Q: What does r²SCAN+rVV10 give for a-Si0.65Sr0.21Al0.14O0.86N0.57 (remark: a learned potential made the glass; this method failed its lab check; its conductivities tend to be low)?
A: The 100 K thermal conductivity by the Allen-Feldman (AF) method is 0.365 W/(m·K), the 150 K thermal conductivity by the Allen-Feldman (AF) method is 0.526 W/(m·K), the 200 K thermal conductivity by the Allen-Feldman (AF) method is 0.643 W/(m·K), the 250 K thermal conductivity by the Allen-Feldman (AF) method is 0.730 W/(m·K), the 400 K thermal conductivity by the Allen-Feldman (AF) method is 0.884 W/(m·K) and the 500 K thermal conductivity by the Allen-Feldman (AF) method is 0.938 W/(m·K).

Task: estimate the r²SCAN+rVV10 result for a-Ge24Sb36Te26S14 (at.%) (remark: a learned potential made the glass; this method failed its lab check; its conductivities tend to be low).
Answer: 600 K thermal conductivity by the Allen-Feldman (AF) method 0.160 W/(m·K)

Q: What does r²SCAN+rVV10 give for a-Sb36Te34Se30 (at.%) (remark: a learned potential made the glass; this method failed its lab check; its conductivities tend to be low)?
A: The 100 K thermal conductivity by the Allen-Feldman (AF) method is 0.155 W/(m·K), the 150 K thermal conductivity by the Allen-Feldman (AF) method is 0.162 W/(m·K), the 200 K thermal conductivity by the Allen-Feldman (AF) method is 0.165 W/(m·K), the 250 K thermal conductivity by the Allen-Feldman (AF) method is 0.167 W/(m·K), the 400 K thermal conductivity by the Allen-Feldman (AF) method is 0.168 W/(m·K) and the 500 K thermal conductivity by the Allen-Feldman (AF) method is 0.169 W/(m·K).

Task: estimate the r²SCAN+rVV10 result for a-P5Se68S27 (at.%) (remark: a learned potential made the glass; this method failed its lab check; its conductivities tend to be low).
Answer: 600 K thermal conductivity by the Allen-Feldman (AF) method 0.121 W/(m·K)

Task: estimate the r²SCAN+rVV10 result for a-SnO2-In2O3-Ga2O3 (molar ratio 74.2:17:8.8) (remark: a learned potential made the glass; this method failed its lab check; its conductivities tend to be low).
Answer: 600 K thermal conductivity by the Allen-Feldman (AF) method 0.925 W/(m·K)

Q: What does r²SCAN+rVV10 give for a-Ge5Te32Se63 (at.%) (remark: a learned potential made the glass; this method failed its lab check; its conductivities tend to be low)?
A: The 100 K thermal conductivity by the Allen-Feldman (AF) method is 0.127 W/(m·K), the 150 K thermal conductivity by the Allen-Feldman (AF) method is 0.131 W/(m·K), the 200 K thermal conductivity by the Allen-Feldman (AF) method is 0.133 W/(m·K), the 250 K thermal conductivity by the Allen-Feldman (AF) method is 0.134 W/(m·K), the 400 K thermal conductivity by the Allen-Feldman (AF) method is 0.135 W/(m·K) and the 500 K thermal conductivity by the Allen-Feldman (AF) method is 0.135 W/(m·K).

Q: What does r²SCAN+rVV10 give for a-Ge12Si8Te80 (at.%) (remark: a learned potential made the glass; this method failed its lab check; its conductivities tend to be low)?
A: The 600 K thermal conductivity by the Allen-Feldman (AF) method is 0.123 W/(m·K).

Q: What does r²SCAN+rVV10 give for a-C (density 2.3 g/cm³) (remark: a learned potential made the glass; this method failed its lab check; its conductivities tend to be low)?
A: The 600 K thermal conductivity by the Allen-Feldman (AF) method is 3.04 W/(m·K).